1. TlSr$_{2}$YCl$_{8}$ (P2/m): r2SCAN with spin–orbit coupling valence spin splitting 0.00 meV, valence spin splitting coefficient α 0.00 eV Å, conduction spin splitting 0.00 meV, conduction spin splitting coefficient α 0.00 eV Å
2. AgZn2Al3 (Cmc21): r²SCAN elastic constant (C44) 29.8 GPa, elastic constant (C55) 42.8 GPa, elastic constant (C66) 55.1 GPa
3. MnV2O4 (Fd-3m): r2SCAN0 calculated least direct gap 4.04 eV
4. zirconium disulfide (ZrS$_{2}$) (R-3m): r2SCAN+rVV10 and r2SCAN mean longitudinal polar phonon 39 meV
5. PtSSe/PtTe$_{2}$ heterobilayer: r2SCAN+rVV10 with HSE06 band edges electron barrier from the lower sheet into the upper 0.0646 eV
6. LaIr$_{2}$B$_{2}$N (I4/mmm), uniaxial strain ε = -0.8% along [001]: LDA volume 12.4 Å³ per atom
7. CoMnCr$_{2}$O$_{6}$ (R3): r2SCAN+U and HSE06 highest polar longitudinal frequency 699 cm-1
8. gallium nitride (GaN) (R3m): PET-OMAD-S (machine-learned potential) mean lattice thermal conductivity at 300 K 145.4 W/(m K), lattice thermal conductivity across the c axis at 300 K 157.1 W/(m K), mean lattice thermal conductivity at 300 K with a single isotope of each element 185.0 W/(m K) [measured: GaN (P63mc): thermal conductivity 2 W/(cm K) (single crystal, 1e+18 carriers per cm³, in the basal plane, 298 K, n-type, laser flash); GaN (wurtzite, P63mc): thermal conductivity 2.25 W/(cm K) (300 K)]
9. Ba4AsNI2 (P2/m): r2SCAN+rVV10 shifted to the HSE06 gap calculated onset above band gap 0.16 eV, onset of direct absorption at 10 per μm 2.56 eV, direct absorption at 589 nm 3.3 per μm, efficiency of an ideal solar cell 0.5 μm thick by direct absorption 25.1 %
10. marcasite-type iron diselenide (Pnnm), T = 300 K: r²SCAN cubic forces at classical thermal displacements percent of harmonic 11, four phonon percent of heat carrying phonons scattering 5, tunnelling percent of conductivity 0.00
11. MnFe3Co2Pd4 (Pmm2): PBEsol (remark: doubtful) volume 12.6 Å³ per atom
12. ScInAl$_{2}$N$_{4}$ (C2/m), external pressure of 6 GPa: r²SCAN calculated smallest direct gap 2.497 eV
13. K2ZrAs2O6 (P-3m1): r²SCAN volume 17.7 Å³ per atom
14. Nb$_{2}$Co$_{2}$GaBi (I-42d), T = 600 K: r²SCAN cubic forces at classical thermal displacements percent of harmonic 17, four phonon percent of heat carrying phonons scattering 5, tunnelling percent of conductivity 5
15. Zr$_{2}$O (P-31m): r²SCAN shear modulus 95.1 GPa, Young's modulus 240 GPa, Poisson ratio 0.26, density 6.91 g/cm³, hydrostatic bulk modulus 170 GPa, universal anisotropy index 0.26
16. Sr$_{5}$Mg$_{2}$In (Pbam): r²SCAN quadrupole coupling size (In) 132 MHz, highest NQR line (In) 21.9 MHz
17. amorphous ZrO2, Pd on Zr's site, mean over sites: HSE06 (remark: this method missed its lab check; a learned potential made the glass) vertical level above valence band (charge -4 to -3) 2.38 eV, vertical level below conduction band (charge -4 to -3) 2.83 eV
18. CrAu$_{2}$ (I4/mmm), neutral antisite gold on the chromium sublattice ($\mathrm{Au_{Cr}}$), calculated in a cell of 24 atoms: PBEsol density of states within about 0.4 eV of the Fermi level 0.641 states/eV per atom, spin polarisation near the Fermi level 12.44 %, net spin moment of the cell 3.794 μB, largest spin moment on one atom 3.352 μB
19. Co4ZnGa11 (P2/m): r²SCAN energy of formation -0.19 eV per atom
20. MnV$_{2}$Se$_{3}$ (P6$_{3}$/mcm), neutral vacant manganese site ($\mathrm{Va_{Mn}}$), Mn-rich: r²SCAN defect formation energy 1.32 eV
21. Sc$_{4}$CoCu$_{2}$Zn (R-3m): r²SCAN log moment slope with log volume 2.38, hydrostatic bulk modulus 89.7 GPa
22. Rb$_{2}$NaInF$_{6}$ (Fm-3m): G0W0+BSE binding energy of the lowest direct exciton 2.131 eV, energy of the lowest bright exciton 7.855 eV, refractive index at 589 nm with excitons 1.452
23. HoHg(100) on MoN(10-10): r2SCAN+rVV10 work of separation 3.90 J/m², shortest distance across 2.24 Å, contact potential -1.03 eV
24. CaN (C2/m), T = 600 K: r²SCAN frequency below which heat is carried (50%) 94 cm-1, frequency below which heat is carried (90%) 246 cm-1
25. TeOSe (P21/m): MACE-MPA-0+D3(BJ) (machine-learned potential) volume 21.5 Å³ per atom
26. Ba4InNb3O12 (Im-3m): r²SCAN (remark: has imaginary modes) most imaginary phonon frequency -179 cm-1
27. iron disilicide (FeSi$_{2}$) (Fm-3m): PBEsol lowest optical phonon at the zone centre (negative if imaginary) 311.1 cm⁻¹
28. Ba$_{2}$NF(01-12) on Si(111), fit 4: r2SCAN+rVV10 shortest distance across 3.49 Å
29. a-Ti$_{0.6}$Tb$_{0.4}$O$_{1.8}$ gate dielectric on GaN: r2SCAN with hybrid band edges (remark: a learned potential made the glass; 4f levels left out) hole barrier 0.942 eV
30. ScAgIn$_{2}$ (P4/mmm): r²SCAN width of the hyperbolic range of photon energy 0.00 eV, chroma C* 7, lightness L* 80, redness a* -2, yellowness b* 6, least plasma energy over polarisations 5.48 eV
31. Mg$_{4}$RuIrGe$_{2}$ (P-6m2): r²SCAN unscreened plasma energy of free electrons 5.08 eV, least unscreened plasma energy over polarisations 2.36 eV, lowest plasmon 17.17 eV, sunlight absorbed by an opaque piece 47 %, width of hyperbolic range 0.00 eV
32. maricite-type AgMgVO$_{4}$, silicon-on-vanadium substitution ($\mathrm{Si_{V}}$): HSE06 (remark: further charges may be stable) transition level above valence band (0/-1) 0.64 eV, transition level below conduction band (0/-1) 3.18 eV